| formula | symmetry | case | functional | remark | result |
|---|---|---|---|---|---|
| CdCu2SiS4 | Pc | - | PET-OMat-S (machine-learned potential) | - | lowest Γ-point phonon frequency excluding acoustic modes (imaginary reported as negative) 52.96 1/cm |
| intermetallic TaFeNiRu | Pmmm | - | r²SCAN | - | reflectance at 450 nm 62 %; reflectance at 550 nm 62 %; reflectance at 633 nm 62 %; reflectance at 650 nm 61 % |
| Mn3Co5Ni2 | P4/mmm | (110) surface, 5.2 Å film | LDA | not the ground state | electron work function 4.62 eV |
| Tb5Rh4Ge10 | P4/mbm | - | r²SCAN | - | N_5d(EF) of Tb in states/(eV·Tb atom) 0.42; N_4d(EF) of Rh in states/(eV·Rh atom) 0.38; N_4s(EF) of Ge in states/(eV·Ge atom) 0.029; N_4p(EF) of Ge in states/(eV·Ge atom) 0.24 |
| Cu6YO8Br | Fm-3m | - | r²SCAN | - | F_vib including zero-point energy at 50 K 61 meV/atom; F_vib including zero-point energy at 100 K 59 meV/atom; F_vib including zero-point energy at 200 K 48 meV/atom; F_vib including zero-point energy at 298 K 30 meV/atom; F_vib including zero-point energy at 600 K -62 meV/atom; F_vib including zero-point energy at 1000 K -240 meV/atom |
| R-niobium pentoxide | - | at 600 K | r²SCAN | - | median mean free path Λ of thermal energy carriers 7.8 nm; v_median of heat-carrying phonons 3.4 km s⁻¹; median lifetime of heat-carrying phonons 2.2 ps |
| intermetallic Ti6FePd | C2/m | - | r²SCAN | - | V/N 15.6 Å3/atom |
| ilmenite cadmium metastannate | R-3 | +1% uniaxial strain along [11-20] | HSE06 | - | V/N 13.0 Å3/atom |
| magnesium mercury selenide (MgHg3Se4) | I-42m | point defect In_Hg (site 1 of 2), 1 in 12 | PBEsol | - | substitution energy E_sub -0.35 eV |
| francium copper nickel fluoride (FrCuNiF6) | Imma | - | r2SCAN+U | - | closest Cu–F contact distance 1.89 Å; closest Ni–F contact distance 1.96 Å; closest Fr–F contact distance 3.11 Å |
| intermetallic YSc4Hf | Amm2 | (110) surface plane, 8.3 Å film | HSE06 | doubtful: it includes the strain energy of another functional's geometry | surface formation energy 1.42 J/m2 |
| intermetallic Ru2CuAl3 | P4/mmm | - | r²SCAN | without LO-TO splitting | maximum zone-center phonon frequency (no LO-TO splitting) 390 1/cm |
| B20 RuGe | P213 | - | BEEF-vdW, with its ensemble's spread | - | ΔEf -0.24 eV atom⁻¹ |
| manganese chromium fluoride (MnCrF5) | C2/c | - | Boltzmann equation in r2SCAN+U | without scattering by spins | lattice thermal conductivity anisotropy κ_max/κ_min at 300 K (r2SCAN+U, BTE) 2.05; lattice thermal conductivity along the least conductive direction at 300 K (BTE, r2SCAN+U) 1.30 W/mK; average κ_lat (r2SCAN+U, 300 K) 2.04 W/mK |
| Ca3Ga2As4 | C2/c | - | MGGAC | - | hole conductivity effective mass (directional harmonic mean) 0.306 m₀ |
| Th5As4Se | Immm | - | r2SCAN+rVV10 | - | G-modulus 47 GPa; modulus of elasticity 124 GPa |
| C18H12F2O6 | P21/c | - | r2SCAN+rVV10 shifted to the HSE06 gap | - | refractive index extrapolated to infinite wavelength 1.71; electronic contribution to the dielectric constant 2.92; real part of the complex refractive index at 589 nm 1.74; long-wavelength birefringence 0.268; optical birefringence at 589 nm 0.291; Abbe number 30 |
| cobalt iridium germanide (CoIrGe4) | P4/mmm | - | r²SCAN | - | ρλ along the worst axis 15.7 ×10⁻¹⁶ Ω m² |
| Fr2BaCl4 | I4/mmm | - | HSE06 | - | V/N 45.8 Å3/atom |
| magnesium zinc tin oxide (MgZnSnO4) | Imma | at 300 K | r²SCAN | - | phonon frequency below which 50% of the heat is carried for a grain size of 100 nm 94 1/cm; phonon frequency below which 90% of the heat is carried for a grain size of 100 nm 248 1/cm |
| intermetallic InGa7Sn2 | Cmmm | - | r²SCAN | - | σ_abs/V for a small spherical nanoparticle in water at λ = 400–700 nm 6.9 μm²/μm³; σ_abs/V for a small spherical nanoparticle in water at λ = 700–1350 nm 1.5 μm²/μm³ |
| hafnium zirconium nitride (HfZr5N6) | C2/m | - | r²SCAN | - | luminous transmittance of a 10 nm thick film 65 %; spectral width of the hyperbolic regime 0.00 eV; ⟨ε2^inter⟩ (800–2500 nm) 7.4 |
| platinum gold fluoride (PtAuF6) | P-1 | - | r2SCAN shifted to the HSE06 gap | - | refractive index extrapolated to infinite wavelength 1.93; electronic contribution to the dielectric constant 3.73; real part of the complex refractive index at 589 nm 2.04; long-wavelength birefringence 0.163; optical birefringence at 589 nm 0.224; direct absorption edge (α = 1 μm⁻¹) 2.77 eV |
| C6H6Cl2KNO3S | P21/c | - | r2SCAN+rVV10 | - | Cl 3p electron count per atom (filled states) 5.0; mean energy of the filled chlorine 3p states measured from the valence band edge -3.06 eV |